{"compound": "ZnFe4Hf", "space_group": "F-43m, #216", "method": "r²SCAN", "logarithmic volume derivative of the magnetic moment": 1.29, "bulk modulus [GPa]": 122}
{"compound": "Co3Ni6S8", "space_group": "Imm2, #44", "method": "r²SCAN", "logarithmic volume derivative of the magnetic moment": 3.10, "bulk modulus [GPa]": 92.5}
{"compound": "Sr4MnPdO8", "space_group": "Cmmm", "method": "r2SCAN+U", "logarithmic volume derivative of the magnetic moment": 0.43, "bulk modulus [GPa]": 132}
{"compound": "FeGeO", "space_group": "Amm2, #38", "method": "r²SCAN", "logarithmic volume derivative of the magnetic moment": 0.40, "bulk modulus [GPa]": 94.2}
{"compound": "Ir6Ba4O19", "space_group": "I23, #197", "method": "r²SCAN", "logarithmic volume derivative of the magnetic moment": 1.65, "bulk modulus [GPa]": 122}
{"compound": "AgCoSc2", "space_group": "P4/mmm, #123", "method": "r²SCAN", "logarithmic volume derivative of the magnetic moment": 1.22, "bulk modulus [GPa]": 91.2}
{"compound": "Sn3RuY3", "space_group": "C2/m, #12", "method": "r²SCAN", "logarithmic volume derivative of the magnetic moment": 3.50, "bulk modulus [GPa]": 81.0}
{"compound": "V2CuBaNa2O8", "space_group": "C2/c, #15", "method": "r²SCAN", "logarithmic volume derivative of the magnetic moment": 0.14, "bulk modulus [GPa]": 72.2}
{"compound": "CeSi", "space_group": "Pnma, #62", "method": "r²SCAN", "logarithmic volume derivative of the magnetic moment": 1.42, "bulk modulus [GPa]": 63.7}
{"compound": "NiPd5", "space_group": "P-62m", "method": "r²SCAN", "logarithmic volume derivative of the magnetic moment": 0.12, "bulk modulus [GPa]": 177}
{"compound": "Ba5Ge2Sb", "space_group": "I4/mcm", "method": "r²SCAN", "logarithmic volume derivative of the magnetic moment": -0.07, "bulk modulus [GPa]": 27.3}
{"compound": "NbCaSr2O6", "space_group": "P2_1/c, #14", "method": "r²SCAN", "logarithmic volume derivative of the magnetic moment": 0.24, "bulk modulus [GPa]": 116}
{"compound": "V4Cu3CaO12", "space_group": "R-3, #148", "method": "r2SCAN+U", "logarithmic volume derivative of the magnetic moment": 0.92, "bulk modulus [GPa]": 225}
{"compound": "HfTi3Mn2", "space_group": "P4/mmm", "method": "r²SCAN", "logarithmic volume derivative of the magnetic moment": 2.23, "bulk modulus [GPa]": 78.3}
{"compound": "CuAg5F8", "space_group": "R3m, #160", "method": "r²SCAN", "logarithmic volume derivative of the magnetic moment": 0.08, "bulk modulus [GPa]": 54.1}
{"compound": "Cr2AgS4", "space_group": "Fd-3m, #227", "method": "r²SCAN", "logarithmic volume derivative of the magnetic moment": 0.65, "bulk modulus [GPa]": 86.8}
{"compound": "MnWHf", "space_group": "Imma, #74", "method": "r²SCAN", "logarithmic volume derivative of the magnetic moment": 2.28, "bulk modulus [GPa]": 180}
{"compound": "RuFeSr3O7", "space_group": "I4mm, #107", "method": "r2SCAN+U", "logarithmic volume derivative of the magnetic moment": 0.42, "bulk modulus [GPa]": 118}
{"compound": "FeCaPN", "space_group": "P4/nmm, #129", "method": "r²SCAN", "logarithmic volume derivative of the magnetic moment": 1.01, "bulk modulus [GPa]": 138}
{"compound": "CuNi", "space_group": "R-3m, #166", "method": "r²SCAN", "logarithmic volume derivative of the magnetic moment": 1.36, "bulk modulus [GPa]": 186}
{"compound": "Co12PrB6", "space_group": "R-3m, #166", "method": "r²SCAN", "remark": "4f moments left out", "logarithmic volume derivative of the magnetic moment": 1.60, "bulk modulus [GPa]": 215}
{"compound": "ZnNi6Fe5", "space_group": "Immm, #71", "method": "r²SCAN", "logarithmic volume derivative of the magnetic moment": 0.57, "bulk modulus [GPa]": 184}
{"compound": "ZnPd2CoSc4", "space_group": "R-3m, #166", "method": "r²SCAN", "logarithmic volume derivative of the magnetic moment": 1.20, "bulk modulus [GPa]": 104}
{"compound": "CoBaP", "space_group": "Cmce, #64", "method": "r²SCAN", "logarithmic volume derivative of the magnetic moment": 1.49, "bulk modulus [GPa]": 63.8}
{"compound": "FeNbB3", "space_group": "Cmcm, #63", "method": "r²SCAN", "logarithmic volume derivative of the magnetic moment": 3.39, "bulk modulus [GPa]": 253}
{"compound": "Ni2Zn", "space_group": "C2/m", "method": "r²SCAN", "logarithmic volume derivative of the magnetic moment": 1.64, "bulk modulus [GPa]": 183}
{"compound": "Al6CoFe5", "space_group": "P2/m, #10", "method": "r²SCAN", "logarithmic volume derivative of the magnetic moment": 1.92, "bulk modulus [GPa]": 115}
{"compound": "Co4Y2Si3P", "space_group": "P4mm, #99", "method": "r²SCAN", "logarithmic volume derivative of the magnetic moment": 3.32, "bulk modulus [GPa]": 154}
{"compound": "Ga3CoLu2", "space_group": "P-3m1, #164", "method": "r²SCAN", "logarithmic volume derivative of the magnetic moment": 1.50, "bulk modulus [GPa]": 95.1}
{"compound": "Ga2NiMn", "space_group": "P4/mmm, #123", "method": "r²SCAN", "logarithmic volume derivative of the magnetic moment": 1.22}
{"compound": "GaCo3Sc2", "space_group": "R-3m, #166", "method": "r²SCAN", "logarithmic volume derivative of the magnetic moment": 1.30, "bulk modulus [GPa]": 122}
{"compound": "IrCo8S8", "space_group": "Fm-3m, #225", "method": "r²SCAN", "logarithmic volume derivative of the magnetic moment": 20.3, "bulk modulus [GPa]": 122}